First-principles data

Experiment gives SnS (Pnma) a band gap of 1.1 eV (orthorhombic, approximate).
Q: What does hybrid DFT (HSE06) give for tin monosulfide in No. 62?
A: The calculated band gap is 0.9 eV.

Task: estimate the r²SCAN+rVV10 result for amorphous Si₀.₄₄S₀.₃₄Ge₀.₂₂ (remark: a learned potential made the glass; this method failed its lab check; its conductivities tend to be low).
Answer: Allen-Feldman thermal conductivity (600 K) 0.358 W/(m K)

Task: estimate the DFT (r2SCAN) result for Sn₅O₂₅P₆ in No. 148.
Answer: volume 15 Å³ per atom

Task: estimate the DFT (r2SCAN) result for AlGaZn₂Ir₄ in No. 123.
Answer: volume 14 Å³ per atom

Q: What does r²SCAN+U+rVV10 give for cobalt(II) bromide in No. 164 (at 300 K)?
A: The frequency below which heat is carried in 100 nm grains (50%) is 65 cm-1 and the frequency below which heat is carried in 100 nm grains (90%) is 119 cm-1.

Task: estimate the DFT (r2SCAN) result for Rb3NaV2O7 in C2/m.
Answer: volume 17 Å³ per atom

Q: What does DFT (r2SCAN) give for FeCa₄N₄ (0 1 1) in No. 73 (N-terminated, with a half layer of N, Ca, Fe, Ca, Ca, 2 N, 2 Ca and N beneath)?
A: The moment within spheres of topmost atoms (Fe) is 1.49 μB.

Task: estimate the DFT (r2SCAN) result for Au₃Y in No. 225.
Answer: interband ε2 (0.5 eV) 52, interband ε2 (0.75 eV) 69, interband ε2 (1 eV) 44, interband ε2 (1.25 eV) 36, interband ε2 (1.5 eV) 15 and interband ε2 (2 eV) 5.0

Q: What does DFT (r2SCAN) give for Al₃Ni₂ in No. 139?
A: The net moment is 0.0 μB per atom.

Task: estimate the r²SCAN+rVV10 result for SnIn₂RbBr₅ in No. 36.
Answer: nearest neighbours (Sn–Br) 2.87 Å, nearest neighbours (In–Br) 3.10 Å and nearest neighbours (Rb–Br) 3.29 Å

Task: estimate the r²SCAN+rVV10 result for Ba₇Te₅Se in No. 63.
Answer: net moment 0.1 μB per atom

Q: What does OFR2 give for Nb₂HfSi₂C₅ in No. 160 (-3% biaxial strain in the (0001) plane)?
A: The density of states within about 0.2 eV of the Fermi level is 0.402 states/eV per atom.

Q: What does DFT (r2SCAN) give for Y₁₂Ge₅S₂₈ in No. 1?
A: The mean Bader charge (Y) is 2.05 e, the mean Bader charge (Ge) is 1.43 e and the mean Bader charge (S) is -1.14 e.

Task: estimate the DFT (r2SCAN) result for SnAgCsF₆ in No. 149.
Answer: energy above hull 22 meV/atom, cohesive energy 3.86 eV/atom, density 4.04 g/cm³ and formation energy with spin-orbit coupling -2.515 eV/atom

Task: estimate the DFT (r2SCAN) result for Al₂Mg₂CaN₄ in No. 8 (remark: signs depend on the cell's orientation).
Answer: piezoelectric stress coefficient (e31) 0.42 C/m², piezoelectric stress coefficient (e32) -0.45 C/m², piezoelectric stress coefficient (e33) -0.58 C/m² and piezoelectric stress coefficient (e35) -0.64 C/m²

Q: What does DFT (r2SCAN) give for IrCr₃Zr₂ in No. 63?
A: The log moment slope with log volume is 2.14 and the hydrostatic bulk modulus is 132 GPa.